Calculated properties

AgNb₃O₈ (space group Ibam, #72), V_O defect, Wyckoff 8j, x = 0.11, y = 0.57, z = 0 by HSE (remark: further charges may be stable) → (0/2+) level relative to the valence band maximum 2.30 eV, (0/2+) level's depth below the conduction band minimum 0.74 eV
KHg(HF₂)F₄ (space group P1̄, #2) by r²SCAN with spin–orbit coupling → hole-band spin splitting 0.00 meV, valence-band spin-splitting strength αv 0.00 eV Å, SOC-induced conduction-band spin splitting 0.00 meV, spin-splitting parameter α of the conduction band 0.00 eV Å
Ca₂CuAu₄Ga₃ (space group P4̄m2, #115) by r²SCAN → volume-normalised absorption cross-section of a small spherical particle in water over 400–700 nm 25 μm²/μm³, volume-normalised absorption cross-section of a small spherical particle in water over 700–1350 nm 4.2 μm²/μm³
4H-gallium(III) nitride (space group P6₃mc, #186) by Boltzmann equation in the hybrid HSE06 → relative coherence contribution to the lattice thermal conductivity at 300 K (BTE, HSE06) 0.07 %, max/min LTC anisotropy at 300 K (DFT-HSE06 + BTE) 1.14, lattice contribution to the thermal conductivity at 300 K, minimized over direction (Boltzmann equation, HSE06 hybrid functional) 163.31 W/m-K, mean frequency-normalised phonon linewidth at 300 K from HSE06 Boltzmann transport 0.17 %, average lattice thermal conductivity at 300 K (HSE06) 178.7 W/m-K; vs experiment: GaN (wurtzite, P63mc): thermal conductivity = 2.3 W/(cm K)